First-principles data

| Compound | Symmetry | Case | Theory | Computed band gap [eV] |
|---|---|---|---|---|
| CdZnSeTe | Pmm2, no. 25 | ε$_{biax}$ = +3% in the (001) plane | GLLB-SC | 1.2 |